Computed values

Calculations on the Si₀.₄₆₈₇₅Ge₀.₄₀₆₂₅Sn₀.₁₂₅–Ge heterointerface (substrate: Ge(001)) with HSE06+SOC yield a theoretical second layer's gap of 0.716 eV.